First-principles data

We ran GGA-PBEsol on neutral interstitial Li (Li_i) in FeScLa2O6 (space group P-1, No. 2) (relative to the pure elements, supercell of 30 atoms) (remark: not the ground state) and found that its formation energy is 0.7 eV.

When BaB2Se4 (space group Cccm, No. 66) is calculated with r2SCAN+rVV10, the energy above hull (E_hull) is 16 meV/atom, the cohesion energy is 4.51 eV per atom and the D_calc is 4.63 g/cc.

We ran r²SCAN on Ni3Mg2Ge2 (space group Pmma, No. 51) and found that its bandwidth of hyperbolic dispersion is 0.00 eV and its mean interband ε″ (800–2500 nm) is 34.

When Cr on Hf's site in CaBi2HfO6 (space group R3) is calculated with HSE (remark: further charges may be stable), the double donor level (2+/+) above E_v is 0.86 eV, the double donor level (2+/+) below E_c is 3.43 eV, the donor level (+/0) above E_v is 0.99 eV, the donor ionization energy (+/0) is 3.29 eV, the acceptor ionization energy (0/-) is 1.23 eV and the acceptor level (0/-) below E_c is 3.06 eV.

When CuAlSTe (space group Cc) is calculated with HISS, the calculated band-gap energy is 2.9 eV.

We ran r²SCAN on CoNb2B2 (space group P4/mbm, No. 127) and found that its shortest B–B bond length is 1.79 Å, its distance between the nearest cobalt and boron atoms is 2.39 Å and its distance between the nearest niobium and boron atoms is 2.40 Å.

We ran r²SCAN on the (001) surface of Sr2GeO4 (space group P2_1/c, No. 14) (top layer SrO, then O, from the bulk band edges) and found that its surface ionisation energy is 4.7 eV.

When Au4MgCa (space group C2/m, No. 12) is calculated with r²SCAN, the bandwidth of hyperbolic dispersion is 0.00 eV and the mean interband ε″ (800–2500 nm) is 25.